First-principles data

We ran r2SCAN on Y4RhS3 (Cmmm, no. 65) (remark: metallic, and in good metals electrons carry most of the heat) and found that its Pugh ratio (K/G) is 1.91, its longitudinal speed of sound is 5.21 km s⁻¹, its transverse sound velocity is 2.89 km s⁻¹, its average speed of sound is 3.22 km s⁻¹, its Debye temperature is 343 K and its glass limit of κ_lat is 0.78 W/mK.
When CrZnAl2 (I-4m2, no. 119) (keeping the WZnAl2 lattice) is calculated with PBEsol, the softest optical mode frequency at q = 0 (negative if unstable) is 160.7 cm⁻¹.
When a thin film exposing the (001) face of VMo11 (~13 Å thick ({110} of the parent cubic lattice)) is calculated with PBEsol, the electronic DOS in a window of about ±0.2 eV centered on the Fermi energy is 0.714 states/eV per atom.
When SmY2Ta3O12 (C2/c, no. 15) is calculated with r2SCAN (remark: without LO-TO splitting), the highest-frequency Γ mode without LO–TO splitting is 826 cm⁻¹.
When the (0001) surface of Ni2Sn3 (P63/mmc) (6.2 Å film) is calculated with PBEsol, the work function Φ is 3.86 eV.
When NaTl3Mn2Cl9 (P-3m1, no. 164) is calculated with r2SCAN+U+rVV10, the shortest Mn–Cl bond length is 2.39 Å, the shortest Na–Cl bond length is 2.62 Å and the shortest Tl–Cl bond length is 3.46 Å.
When Ba2NiRuO6 (Fm-3m, no. 225) is calculated with r2SCAN, the cell volume per atom is 12.8 Å^3/atom.
We ran r2SCAN on the (01-12) surface of Y2Co3Ni (R-3m) (ending in half a plane of CoNi over Y) and found that its isotropic part of the surface stress tensor (positive for tension) is 2.6 N/m.
We ran mBEEF on CaAg2 (Imma, no. 74) (+2% (001) biaxial strain) and found that its calculated VBM–CBM gap is 0.00 eV.
When wurtzite BeSe (P63mc) is calculated with r2SCAN, the heat of formation is -0.93 eV/atom.
When ThV(BO3)2 (R-3, no. 148) is calculated with r2SCAN+U, the calculated VBM–CBM gap is 2.13 eV.
When MgScHf (P3m1, no. 156) is calculated with PBEsol, the elastic-constant Debye temperature TD is 284.5 K.
We ran r2SCAN on BaSi6ON8 (Imm2, no. 44) (remark: without LO-TO splitting) and found that its highest-frequency Γ mode without LO–TO splitting is 1157 cm⁻¹.
When BaCu2SnSe4 (Ama2, no. 40) is calculated with r2SCAN, the Kurtz–Perry effective second-harmonic generation coefficient dKP is 34.7 pm/V, the max. d_SHG (all polarizations parallel) is 57.0 pm/V and the Miller δ is 0.078 pm/V.
We ran r2SCAN on Ca2AuSn3 (Fmmm, no. 69) and found that its wavelength of the dip in R(λ) is 440 nm and its R_min at the reflectivity dip is 46 %.
When BaMoPO6 (P-31c, no. 163) is calculated with PBEsol+DMFT, the calculated VBM–CBM gap is 0.47 eV.